Q: What does r²SCAN give for the 119Sn Mössbauer effect in Mo1 Nb6 Sn1 (space group Pm-3)?
A: The isomer shift against CaSnO3 or SnO2 (Sn) is 1.46 mm/s and the quadrupole splitting (Sn) is 0.00 mm/s.

Q: What does r²SCAN give for Cd6 Pd1 Pt1 Sr2 (space group Amm2)?
A: The density is 7.753 g/cm³, the mean distance to the nearest neighbour is 2.849 Å, the lattice constant a is 6.194 Å, the lattice constant b is 6.244 Å and the mean distance from the Cd site to its first shell of neighbours is 2.773 Å.

Q: What does r²SCAN give for BaSnF6 (space group R-3m) (+2% uniaxial strain along [11-20], other dimensions held) (remark: without LO-TO splitting)?
A: The highest zone-center phonon frequency is 578 cm-1.

Q: What does r²SCAN give for Ge2 Ru2 Th1 (space group I4/mmm)?
A: The unscreened plasma energy of free electrons is 4.32 eV, the least unscreened plasma energy over polarisations is 3.33 eV, the lowest plasmon is 16.37 eV, the sunlight absorbed by an opaque piece is 51 %, the daylight through a 10 nm film is 27 % and the width of hyperbolic range is 0.00 eV.

Q: What does r²SCAN+rVV10 give for Br4 C1 Cl1 Sc4 (space group C2/m)?
A: The colour CIELAB (L*) is 57, the colour CIELAB (a*) is 5, the colour CIELAB (b*) is 20 and the colour CIELAB (C*) is 20.

Task: estimate the r²SCAN+rVV10 result for a-Te-Ge-As (27 at.% Ge and 19 at.% As, balance Te) (remark: a learned potential made the glass).
Answer: harmonic heat capacity (100 K) 0.186 J/(g K), harmonic heat capacity (150 K) 0.212 J/(g K), harmonic heat capacity (200 K) 0.224 J/(g K), harmonic heat capacity (250 K) 0.231 J/(g K), harmonic heat capacity (300 K) 0.234 J/(g K) and harmonic heat capacity (400 K) 0.238 J/(g K)

Q: What does r²SCAN+U give for Mo1 O12 P4 (space group C2/c)?
A: The mean Bader charge (Mo) is 2.54 e, the mean Bader charge (P) is 3.87 e and the mean Bader charge (O) is -1.50 e.

Task: estimate the r²SCAN result for Zr6Rh7Al16 (space group Fm-3m).
Answer: bulk modulus 153 GPa